Computed values

* SnGe4Si [I-4m2, No. 119], (100) facet, H-terminated 6.1 Å slab: MS1 calculated band gap E_g 1.40 eV
* orthoenstatite MgSiO3: r²SCAN Frohlich constant for electrons 1.91, electron polaron binding energy 167 meV, electron polaron effective mass 0.64 m_e, Fröhlich coupling constant α for holes 9.75, mean LO phonon frequency ω_LO 85 meV
* BaY2Te4 [I-42d, No. 122], (111) facet: r2SCAN+rVV10 (remark: perhaps lowered by a distortion) specific surface energy 0.62 J/m^2
* amorphous Fe55B23Ta15Ga7: r²SCAN (remark: a learned potential made the glass) density ρ 9.459 g/cm3, ΔE_form -0.020 eV/atom
* Cd4STe3 [P3m1, No. 156]: Hartree-Fock calculated minimum direct energy gap 6.558 eV
* Cd3ZnS4 [P-4m2, No. 115], In incorporated on the Cd sublattice (site 2 of 2), 1/12 substitution: r²SCAN a 4.063 Å, cell length c 11.67 Å, ⟨d_NN⟩ (dopant site, 4-fold coordination) 2.559 Å, relative change in volume per atom 1.110 %
* Ag4CuIn3 [P3m1, No. 156], neutral Cu vacancy defect, 32-atom host supercell, chemical potentials taken from the elemental phases: PET-MAD-S 1.6 (machine-learned potential) (remark: doubtful: the cells may differ in a second way, such as a distortion that only some of them made, so their differences needn't come from the stated change) E_form 0.08 eV
* RbBrF6 [R-3m, No. 166], +1.5% equibiaxial strain in (10-10): r²SCAN E_strained − E_unstrained 0.835 meV atom⁻¹, mean biaxial stress (tension positive) 0.513 GPa
* YInGaAlP4 [Pm, No. 6]: r²SCAN calculated minimum direct energy gap 1.538 eV
* Ca2In [Cmcm, No. 63], under 4.5 GPa: LDA (remark: doubtful: the cell's symmetry or starting geometry may have kept it from a lower structure) N(E) within ~0.2 eV of E_F 0.703 states/eV per atom
* HgCdO2 [R-3m, No. 166]: r2SCAN shifted to the HSE06 gap refractive index at 589 nm (E ⊥ c) 2.17, n_c(589 nm) 2.54
* Sr5Bi2O2 [P4/mmm, No. 123]: r2SCAN+rVV10 modulus of elasticity in shear 27.7 GPa, Young's modulus (Y) 69.6 GPa, Poisson coefficient 0.26, density ρ 5.75 g/cm3, bulk modulus B 47.5 GPa, Ranganathan–Ostoja-Starzewski anisotropy index 0.84
* half-Heusler TiNiSn [F-43m, No. 216]: r²SCAN maximum Pockels coefficient r_max 0.61 pm/V, largest EO figure of merit n³r 60.5 pm/V, max. EO figure of merit n³r/ε_r (ε_r parallel to the field) 2.12 pm/V, real part of the refractive index 4.631
* Li3Ba2AgTe4 [Pmc2_1, No. 26]: r²SCAN energy relative to the most stable decomposition products 25 meV atom⁻¹
* Nb3W [Immm], (121) surface: r²SCAN specific surface energy 2.81 J/m^2
* AuCl [I4_1/amd, No. 141], p-type transport: HSE06+SOC highest power factor normalised by the relaxation time at 300 K 4.1 ×10¹⁰ W/(m K² s), highest power factor normalised by the relaxation time at 600 K 11 ×10¹⁰ W/(m K² s), highest power factor normalised by the relaxation time at 900 K 21 ×10¹⁰ W/(m K² s)
* Y3Pt3In2Sn [Amm2, No. 38]: r²SCAN interband contribution to ε_2 at 0.5 eV 27, interband contribution to ε_2 at 0.75 eV 17, interband contribution to ε_2 at 1 eV 15, interband contribution to ε_2 at 1.25 eV 16, interband contribution to ε_2 at 1.5 eV 21, interband contribution to ε_2 at 2 eV 19
* CsCuCl6 [P-1, No. 2]: r2SCAN+rVV10 effective hole mass along a direction 6 degrees from the crystallographic b axis 2.1 m_e, hole mass 14° off [10−1] 3.8 m_e, effective mass of holes at 23° to the bc-plane normal 21 m_e
* InGa3P2As2 [Pmm2, No. 25], Sn incorporated on the In sublattice (next to 2 As and 2 P), 1/4 substitution: GGA-PBEsol (remark: doubtful) ΔE_sub 1.01 eV
* cubic MnZrF6, +0.5% equibiaxial strain in (001): r²SCAN minimum optical phonon frequency ω_min at the Γ point (imaginary modes negative) 16.01 cm^-1
* Na2InBiCl6 [R3, No. 146]: DD-RSH-CAM calculated band gap E_g 4.84 eV
* CsHSO4 [P21/m]: r²SCAN stiffness coefficient c11 28.0 GPa, stiffness coefficient c12 16.8 GPa, stiffness coefficient c13 10.8 GPa, stiffness coefficient c22 29.3 GPa, stiffness coefficient c23 15.8 GPa, stiffness coefficient c33 28.9 GPa
* Mg7Cu [P-6m2, No. 187]: r²SCAN ω_p 6.29 eV, rms Fermi velocity ⟨v_F²⟩^(1/2) 9.95 ×10⁵ m/s, resistivity–mean free path product (ρλ) 12.9 ×10⁻¹⁶ Ω m², plasma frequency along the direction where it is lowest 6.12 eV, plasma frequency along the direction where it is highest 6.62 eV, electrical resistivity times electron mean free path (ρ·λ) for transport along the best axis 11.9 ×10⁻¹⁶ Ω m²
* Rb2LaUSe4 [P2/m, No. 10]: r2SCAN+rVV10 calculated band gap E_g 0.40 eV
* amorphous Zn–In–Ga–Si–O (19.5 at.% Zn, 8.5 at.% In, 7.2 at.% Ga, 7.2 at.% Si and 57.5 at.% O): r2SCAN+rVV10 (remark: a learned potential made the glass) density ρ 5.12 g/cm3
* AgC2O2 [P21/c]: r2SCAN+rVV10 and r2SCAN Frohlich constant for electrons 2.42, electron polaron binding energy 77 meV, electron polaron effective mass 0.94 m_e, Fröhlich coupling constant α for holes 5.24, polaron binding energy E_p (holes) 172 meV, polaron effective mass m_p* (holes) 11 m_e
* HfMn2Ge2 [I4/mmm, No. 139]: r²SCAN ε′(633 nm) 2.6, imaginary part of the dielectric constant at a wavelength of 633 nm 18
* N [C222_1, No. 20], under 1.5 GPa: r2SCAN+D3(BJ) E_onset (α = 10 μm⁻¹) 8.185 eV, reflectance at 589 nm 3.916 %, n(589 nm) 1.494, imaginary part of the refractive index at 589 nm 0.000, n(193 nm) 1.665, imaginary part of the refractive index at 193 nm 0.000 [experiment: N2 (solid) at ambient pressure: refractive index 1.22 (at 488 nm, 60 K)]
* CaTiSb3 [Pbcm]: r2SCAN+rVV10 modulus of the titanium nuclear quadrupole coupling e²Qq/h 17.3 MHz, maximum titanium nuclear quadrupole resonance (NQR) frequency 3.70 MHz
* Sr2PtGaN [P2_1/m, No. 11]: r²SCAN stiffness coefficient c44 18.5 GPa, stiffness coefficient c55 27.3 GPa, stiffness coefficient c66 20.5 GPa, stiffness coefficient c15 0.3 GPa, stiffness coefficient c25 3.1 GPa, stiffness coefficient c35 16.4 GPa
* SrRh6Sn3Sb [P-6m2, No. 187]: r²SCAN Rh–Sb nearest-neighbor distance 2.61 Å, Rh–Sn nearest-neighbor distance 2.64 Å, Sr–Sn nearest-neighbor distance 3.29 Å
* Na4TiS4 [P-421c]: r2SCAN shifted to the HSE06 gap n(0) 2.05, ε_∞ 4.21, n(589 nm) 2.17, optical birefringence (λ → ∞) 0.043, birefringence at 589 nm 0.055, Abbe number V_d 12